Computed values

- black P (Cmce): rVV10 unit-cell volume 163.6 Å³, number of atoms in the cell 8, volume per atom 20.44 Å³
- Hg23Mg8BPS31 (Cm, No. 8): HSEsol cell volume 3040 Å³, number of atoms in the cell 128
- alpha-PbO (P4/nmm): optB88-vdW cell volume V 85.85 Å³, number of formula units Z 2, volume per atom 21.46 Å³
- Sn2Pb3SeTe4 (R-3m, No. 166): MACE-MPA-0 (machine-learned potential) unit cell volume (hexagonal axes, Z = 3) 999.0 Å³
- Nb3CsO8 (Cmcm, No. 63): r2SCAN+rVV10 volume of the unit cell 776.2 Å³, number of formula units Z 4, volume per atom 16.17 Å³
- In (Fm-3m, No. 225): PBEsol unit cell volume 102.2 Å³, number of atoms in the cell 4
- Co2KCsCl8 (P-1, No. 2): r2SCAN+U+rVV10 unit cell volume 354.8 Å³, number of formula units Z 1
- TiHfSi (I4/mmm, No. 139): PBEsol unit cell volume (12 atoms) 200.1 Å³
- TaLaN3 (C2/m, No. 12): r2SCAN unit cell volume 317.8 Å³, number of atoms in the cell 20
- Mg3HgS4 (Cm, No. 8): PBE unit cell volume 383.5 Å³, number of formula units Z 2
- SnSi3CGe3 (R3m, No. 160): r2SCAN+SOC volume of the conventional unit cell (hexagonal axes) 478.2 Å³, number of formula units Z 3, volume per atom 19.93 Å³
- ordered NiGe0.5Si0.5 (P2_1/m, No. 11): PBEsol unit cell volume (8 atoms) 99.82 Å³
- Ga3In9Se6TeS5 (P31m, No. 157): PBE+D3(BJ) cell volume 663.4 Å³, number of formula units Z 1
- InS (P6_3/mmc, No. 194): PBE+D3(BJ) unit-cell volume (8 atoms) 210.9 Å³
- MgBaO2 (P4/nmm, No. 129): SevenNet-l3i5 (machine-learned potential) unit cell volume 125.9 Å³, number of atoms in the cell 8, volume per atom 15.73 Å³
- Ti3CN2 (Immm, No. 71): PBEsol unit-cell volume (Z = 2) 113.8 Å³
- Mg2CaSe3 (P-3m1, No. 164): PBEsol volume of the conventional unit cell (6 atoms) 130.7 Å³
- AgTi2 (I4/mmm, No. 139): PBEsol unit cell volume (Z = 2) 99.82 Å³
- MoGe3P5 (P-1, No. 2): r2SCAN+rVV10 volume of the conventional unit cell (18 atoms) 324.7 Å³, volume per atom 18.04 Å³
- V2SeS3H2 (Pm): rev-vdW-DF2 conventional cell volume 108.8 Å³, number of formula units Z 1
- Cs3AuI2 (Immm): optPBE-vdW cell volume V 671.7 Å³, number of formula units Z 2
- Sr5N2Se2 (C2/m, No. 12): HSE06 unit cell volume (18 atoms) 476.6 Å³
- YNiSb (F-43m): vdW-DF-cx unit cell volume 248.0 Å³, number of formula units Z 4
- Bi3Sb2 (Cm): r2SCAN+rVV10 unit cell volume (20 atoms) 673.4 Å³, volume per atom 33.67 Å³